Simulation summary

Within r²SCAN+SOC, CdZn3Se4 (P-4m2) is found to have a spin-orbit split-off energy of 0.36 eV, an energy separation of the spin-split valence bands of 0.00 meV and a magnitude of the conduction-band spin splitting of 0.00 meV.
Within rVV10, HfTi$_3$Se$_8$ (P1, #1) (remark: doubtful: it includes the strain energy of another functional's geometry) is found to have a formation energy per atom of -0.9 eV/atom.
AgAu$_2$Sn$_6$ (C2/m, #12) was studied in DFT (r2SCAN), where its absorption cross section per unit volume of a small sphere in water from 400 to 700 nm equals 10 μm²/μm³ and its absorption cross section per unit volume of a small sphere in water from 700 to 1350 nm equals 2.8 μm²/μm³.
Within DFT (r2SCAN), Mg$_2$CdIn$_5$(201) surface (Pbam, #55) is found to have a work function of 3.9 eV.
In(101) (I4/mmm) deposited on Cu$_3$Al(001) (Pmmn) was studied in r²SCAN+rVV10, where its work per unit area to separate the interface into two free surfaces equals 1.84 J m-2, its closest atomic contact across the interface equals 2.56 Å and its work function of the film minus that of the substrate equals -0.826 eV.
Mg on Al's site in chalcopyrite CuAlS2 (I-42d) was studied in r²SCAN with HSE06 band edges, where its acceptor ionization energy (0/−) equals 0.12 eV and its E$_c$ − ε(0/−) equals 3.03 eV.
MgAlNbWN$_4$ (Pbcm, #57) was studied in DFT (r2SCAN), where its net magnetic moment μ equals 0.0 μB/atom.
SnCdSeTe (R3m, #160) was studied in rVV10, where its formation energy per atom equals -0.4 eV/atom.
The 189Os Mössbauer resonance in double perovskite LiBa$_2$OsO$_6$ was studied in DFT (r2SCAN), where its Os isomer shift relative to a ¹⁸⁹Ir source equals -1.86 mm/s and its nuclear quadrupole coupling constant of osmium equals 0.00 mm/s.
BaPr$_2$NiO$_5$ (Immm, #71) was studied in r²SCAN+U and HSE06, where its ε$_{inf}$ equals 4.25, its refractive index (RI) equals 2.06, its optical birefringence equals 0.047, its reflectance R (hν < E$_g$) equals 0.120, its optical polarizability equals 16.9 Å³ per formula unit and its highest polar LO phonon frequency equals 712 cm-1.
Within DFT (r2SCAN), weberite-type La3TaO7 (Cmcm) is found to have a slope of E$_g$ versus pressure of -16.7 meV/GPa, a computed band gap volume deformation potential of 2.10 eV, a computed change in the smallest direct energy gap per unit volumetric strain of 2.16 eV and a K of 125 GPa.
Within DFT (r2SCAN), zinc chromate (P2$_1$/c, #14) is found to have a mean atoms-in-molecules (AIM) basin volume for Zn of 9.6 Å^3, a mean atoms-in-molecules (AIM) basin volume for Cr of 7.0 Å^3 and a mean atoms-in-molecules (AIM) basin volume for O of 14.9 Å^3.
MgRu$_5$Si$_4$ (P4/mmm, #123) was studied in DFT (r2SCAN), where its absorption cross section per unit volume of a small sphere in water from 400 to 700 nm equals 13 μm²/μm³ and its absorption cross section per unit volume of a small sphere in water from 700 to 1350 nm equals 10 μm²/μm³.
Within r²SCAN with HSE06 band edges, an O$_{\mathrm{P}}$ center in Be$_2$Ge$_2$As$_3$P (C2, #5) (defect formation energy minimized over growth conditions) is found to have a formation energy in the +1 charge state with the Fermi level at the valence band maximum of 3.64 eV, a formation energy in the 0 charge state with the Fermi level at the valence band maximum of 3.68 eV, a formation energy in the -1 charge state with the Fermi level at the valence band maximum of 4.33 eV, a formation energy in the -2 charge state with the Fermi level at the valence band maximum of 5.42 eV and a formation energy in the -3 charge state with the Fermi level at the valence band maximum of 6.91 eV.
Within DFT (r2SCAN), Ba$_3$SrAu$_3$ (P2$_1$/m, #11) is found to have an EFG tensor eigenvalue V$_{zz}$ for Sr of -0.43 ×10²¹ V/m², an EFG asymmetry parameter η at the Sr site of 0.80, a magnitude of the Sr quadrupole coupling constant of 3.17 MHz and a highest Sr NQR frequency of 0.500 MHz.
Within r²SCAN with HSE06 band edges, a N$_{\mathrm{O}}$ center in calcium stannate (Pnma, #62) (on the 8d position, fractional coordinates 0.2, 0.55, 0.7) is found to have a number of unpaired electrons per defect of charge +3 of 2, a number of unpaired electrons per defect of charge +2 of 1, a number of unpaired electrons per defect of charge +1 of 2, a number of unpaired electrons per defect of charge 0 of 1 and a number of unpaired electrons per defect of charge -1 of 0.00.